Simulation summary

Bi₂Ni₄Zr₃Sb₂ (I4̄2m, no. 121) by PBEsol → volume of the unit cell (Z = 2) 447.6 Å³, volume per atom 20.34 Å³
MgGeTe₂ (P6₃mc, no. 186) by r2SCAN+rVV10 → unit cell volume (Z = 2) 254.7 Å³
GaCu₂Ca (Pmma, no. 51) by r2SCAN → volume of the unit cell (8 atoms) 140.2 Å³
rhombohedral TiBaO₃ by r2SCAN → cell volume V (hexagonal axes, 15 atoms) 195.4 Å³, volume per atom 13.03 Å³
IrCr₃ (Pm3̄n, no. 223) by AM05 → unit cell volume 96.32 Å³, number of atoms in the cell 8
Al₅Cu₄Ni₃ (Cmm2, no. 35) by PBEsol → volume of the conventional unit cell 310.1 Å³, number of formula units Z 2
Pt₂NiSc (I4/mmm, no. 139) by r2SCAN → unit cell volume (8 atoms) 120.3 Å³
TiPbBa₂O₆ (Fm3̄m, no. 225) by PBE → volume of the conventional unit cell 581.7 Å³, number of formula units Z 4
BiSeI (P6₃mc, no. 186) by r2SCAN+D4 → volume of the conventional unit cell 211.0 Å³, number of atoms in the cell 6
NbLaCaBaO₆ (Cm, no. 8) by r2SCAN → volume of the conventional unit cell (Z = 2) 303.9 Å³
Ag₂TeSeS (Cm, no. 8) by PBEsol → unit cell volume 485.1 Å³, number of atoms in the cell 20, volume per atom 24.26 Å³
BaPbTi2O6 (Amm2) by PBEsol+U (remark: doubtful) → volume of the unit cell 251.1 Å³, number of formula units Z 2
Ga₄Ni (I4/mmm, no. 139) by PBEsol → cell volume V (Z = 2) 166.6 Å³
Pt₇MgSi₂ (I4/mmm, no. 139) by r2SCAN → volume of the conventional unit cell 307.6 Å³, number of formula units Z 2
InAu₆Y (Pmm2, no. 25) by r2SCAN → cell volume V 152.4 Å³, number of atoms in the cell 8
AlNb₂N₃ (P6̄m2, no. 187) by SevenNet-l3i5 (machine-learned potential) → unit cell volume (12 atoms) 124.4 Å³
Ga₃InN₂As₂ (Fmm2, no. 42) by PBEsol → unit cell volume (32 atoms) 559.2 Å³
B₂O₂S (R3, no. 146) by PBE → unit cell volume (hexagonal axes, 45 atoms) 904.0 Å³
Mg6CuZn (I4/mmm) by PBEsol → unit cell volume (Z = 2) 308.6 Å³
Bi₂PrCs (R3̄m, no. 166) by PBE → unit-cell volume (hexagonal axes, 12 atoms) 534.6 Å³
Zn₂BaO₃ (Immm, no. 71) by HSE06 → unit-cell volume 159.7 Å³, number of atoms in the cell 12
LaSO (Cmce, no. 64) by MACE-MPA-0+D3(BJ) (machine-learned potential) → conventional cell volume 458.2 Å³, number of formula units Z 8
B₅N₂Sb₂As (C2, no. 5) by PBEsol → cell volume V 229.4 Å³, number of formula units Z 2
AuCuAg₂Sb₂ (P4̄m2, no. 115) by PBEsol → cell volume (Z = 1) 116.6 Å³